Calculated properties

## Ba2Ga2SiO7 (P21, No. 4), holes
HSE06 with spin–orbit coupling results
remark: The holes are so heavy that they may hop rather than move in bands, which the calculation assumes
absolute Seebeck coefficient S(T = 900 K) at doping level N = 1e+18 cm⁻³: 784 μV K⁻¹
absolute Seebeck coefficient S(T = 900 K) at doping level N = 1e+19 cm⁻³: 586 μV K⁻¹
absolute Seebeck coefficient S(T = 900 K) at doping level N = 1e+20 cm⁻³: 387 μV K⁻¹
absolute Seebeck coefficient S(T = 900 K) at doping level N = 1e+21 cm⁻³: 183 μV K⁻¹

## BiInTe2 (R3m, No. 160)
HSE06 with spin–orbit coupling results
intrinsic electrical conductivity in the a direction divided by the relaxation time at 600 K: 9.4 ×10¹⁸ per Ω m s
intrinsic electrical conductivity in the a direction divided by the relaxation time at 900 K: 16 ×10¹⁸ per Ω m s
undoped electrical conductivity over relaxation time along the c axis at 300 K: 9.2 ×10¹⁸ per Ω m s
undoped electrical conductivity over relaxation time along the c axis at 600 K: 15 ×10¹⁸ per Ω m s
undoped electrical conductivity over relaxation time along the c axis at 900 K: 26 ×10¹⁸ per Ω m s

## La2PdS3 (C2/c, No. 15)
HSE06 with spin–orbit coupling results
Seebeck coefficient at zero doping and T = 900 K: -429 μV K⁻¹

## Rb3PbCr2Br9 (Cm, No. 8)
r2SCAN+U+rVV10 results
m_e* at 20° from [10−1]: 0.59 m₀
electron effective mass along [010]: 0.60 m₀
effective mass of electrons in the [101] direction: 4.0 m₀

## Th5BSb4 (I4/m, No. 87)
r2SCAN+rVV10 results
formation enthalpy: -0.87 eV per atom

## Ba3V2S8 (R-3m, No. 166), holes
r2SCAN with spin–orbit coupling results
absolute Seebeck coefficient S(T = 300 K) at doping level N = 1e+18 cm⁻³: 528 μV K⁻¹
absolute Seebeck coefficient S(T = 300 K) at doping level N = 1e+19 cm⁻³: 331 μV K⁻¹
absolute Seebeck coefficient S(T = 300 K) at doping level N = 1e+20 cm⁻³: 151 μV K⁻¹
absolute Seebeck coefficient S(T = 300 K) at doping level N = 1e+21 cm⁻³: 82 μV K⁻¹

## Co(VO)2(PO4)2 (P21/c, No. 14), (0 0 1) surface, outermost layer O (out of O2P), subsurface O, V, O, OP (out of O2P) and O, from the bulk band edges
r2SCAN+U results
surface ionisation energy: 8.83 eV

## Fr2ZnSe2 (Ibam, No. 72)
r2SCAN+rVV10 results
hole effective mass along the c axis: 1.4 m₀
m*_h,a: 1.5 m₀
m*_h,b: 11 m₀

## InGa2Al3As6 (P3m1, No. 156)
WC results
formation enthalpy: -0.34 eV per atom

## Y2TaNbSi2 (P-4m2, No. 115)
r2SCAN+D3(BJ)-ATM results
DOS near E_F (about ±0.2 eV): 0.954 states/eV per atom

## Ca(N3)2 (Fddd), C on N's site, site 16g at 0.12 0.12 0.5
r2SCAN with HSE06 band edges results
remark: further charges may be stable
trap level E_t − E_v (0/-1): 2.38 eV
trap depth E_c − E_t (0/-1): 2.39 eV

## beta-Zn2P2O7 (C2/m), S on O's site, site 8j at 0.22 0.15 0.22
r2SCAN with HSE06 band edges results
300 K emission peak width (FWHM) for capture of a CBM electron by the +2 charge state: 1.14 eV

## Ca4Cu2Ga3 (C2/m, No. 12)
r²SCAN results
spectral width of the hyperbolic regime: 0.00 eV
average interband contribution to Im(ε) in the 800–2500 nm range: 37

## Ba4RhRe2O12 (R3m, No. 160)
r²SCAN results
total spin magnetic moment with spin-orbit coupling: 0.93 μB per formula unit

## PaCuP2 (I4/mmm, No. 139)
HSE results
computed E_g: 0.00 eV

## PtScF7 (P21/c, No. 14)
HSE results
computed E_g: 4.41 eV

## Ta2NbMo8 (C2/m, No. 12)
r²SCAN results
cell volume per atom: 16.2 Å3/atom

## Nb3Al2N (P4132, No. 213), neutral N vacancy, N-rich growth conditions
r²SCAN results
energy of formation: 3.35 eV

## ThCu4Si3 (P4/mmm, No. 123)
r²SCAN results
σ_abs/V for a small spherical nanoparticle in water at λ = 400–700 nm: 13 μm²/μm³
σ_abs/V for a small spherical nanoparticle in water at λ = 700–1350 nm: 7.8 μm²/μm³

## CsCmTe4 (P4/nbm, No. 125)
r2SCAN+rVV10 results
hole effective mass m_h* in the (001) plane: 0.37 m₀

## PdPt4Ni3 (I4/mmm, No. 139)
EAM (force field) results
remark: without LO-TO splitting
highest Γ-point phonon frequency: 238 cm^-1

## Nb4InC2Te (P-6m2)
GGA-PBEsol results
DOS near E_F (about ±0.2 eV): 0.485 states/eV per atom
G_H: 89.69 GPa
E_Hill: 229.8 GPa
elastic stiffness constant C11: 292.4 GPa
elastic stiffness constant C12: 82.23 GPa
elastic stiffness constant C13: 136.3 GPa

## Ni3Rh3Pt2 (Pmmm)
r²SCAN results
computed E_g: 0.00 eV

## GaAl6BN8 (F-43m, No. 216)
PET-MAD-S 1.6 (machine-learned potential) results
lowest optical phonon frequency at Γ (imaginary shown as negative): 194.1 cm^-1
average κ_L at 300 K: 38.94 W/m·K
average lattice thermal conductivity of the isotopically pure crystal at 300 K: 39.83 W/m·K